At the DFT-r2SCAN level, Al4 Ga4 N7 O1 (Cm, monoclinic) (far configuration) shows a minimum distance between the two oxygen atoms of 5.137 Å.